Tl3CeBi2Se6 (C2/m) by HSE -> calculated direct band gap 1.61 eV
Na2Ni(SO4)2·4H2O (P21/c), (001) surface, ending in O over H, from the bulk band edges by r2SCAN+U -> surface electron affinity χ 2.47 eV
alpha-PbO2-type SnO2, point defect Co(i) by r2SCAN, against HSE06's band edges -> depth of the deepest CTL from the closest band edge 1.17 eV
NiCo2Te4 (No. 141), neutral point defect Va(Ni), 28-atom cell, from the pure elements by MACE-MPA-0 (machine-learned potential) -> E_f 0.36 eV
NbPdPt2 (No. 59) by r²SCAN -> volume-normalized absorption cross section of a small nanosphere in water (400–700 nm) 7.6 μm²/μm³, volume-normalized absorption cross section of a small nanosphere in water (700–1350 nm) 3.3 μm²/μm³
TlAc2PaS6 (R3) by r2SCAN+rVV10 -> heat of formation -1.92 eV per atom
ordered Mg0.5Cd0.5Te0.5Se0.5 (No. 160), point defect Li(Cd) by r2SCAN+rVV10 with HSE06 band edges -> (-/0) CTL above the VBM 0.11 eV, (-/0) CTL below the CBM 1.72 eV
GaGeO3 (No. 162) by r²SCAN -> conduction-band effective mass parallel to the ab plane 0.34 m0, conduction-band effective mass along c 0.24 m0
HfNi9Ge2 (P4/mmm) by r²SCAN -> plasma energy 2.10 eV, rms electron group velocity at EF 2.10 ×10⁵ m/s, ρλ 27.8 ×10⁻¹⁶ Ω m², minimum plasma energy ħω_p 2.03 eV, largest principal plasma frequency 2.13 eV, electrical resistivity times electron mean free path (ρ·λ) for transport along the best axis 27.8 ×10⁻¹⁶ Ω m²
Co2SeS3 (Pm) by r²SCAN -> maximum atomic magnetic moment μ_max 1.13 μB, μ0M 0.26 T, magnitude of the spin polarization at the Fermi level 100 %, energy by which FM order is favored over the best competing order 53 meV per magnetic atom
K3AlF6 (Fm-3m), electrons by r2SCAN + SOC -> thermopower at 300 K for a doping level of 1e+18 cm⁻³ -418 uV/K, thermopower at 300 K for a doping level of 1e+19 cm⁻³ -226 uV/K, thermopower at 300 K for a doping level of 1e+20 cm⁻³ -75 uV/K
half-Heusler HfCoSb (No. 216), 121Sb Mössbauer resonance by r²SCAN -> δIS (Sb, rel. to InSb) 3.12 mm/s, quadrupole coupling eQV_zz at the Sb site 0.00 mm/s
MoSi2 (No. 62) by Boltzmann equation in r2SCAN -> wave-like tunneling fraction of the lattice thermal conductivity at 300 K from the Boltzmann transport equation with r2SCAN 0.64 %, mean relative spectral width of the phonon modes at 300 K from Boltzmann transport theory at the r²SCAN level 0.21 %
MgMn2Au9 (P4/mmm) by r²SCAN -> D(EF) 0.35 per eV per atom
Mg2Hg2SSe3 (P3m1) by HSE -> calculated VBM–CBM gap 1.02 eV
BaLaZn10 (No. 47) by r²SCAN -> B0 67 GPa